[DFT (PBEsol)] tetragonal WRh (No. 123): entropy at 298.15 K = 66.54 J/(mol K)
[r2SCAN meta-GGA] rhombohedral MgSi2 (No. 166): entropy at 298.15 K = 75.60 J/(mol K)
[DFT (PBEsol)] SiGe (P-6m2): entropy at 298.15 K = 51.78 J/(mol K)
[DFT (PBEsol)] hexagonal AgCu2Pt (No. 187): entropy at 298.15 K = 150.52 J/(mol K)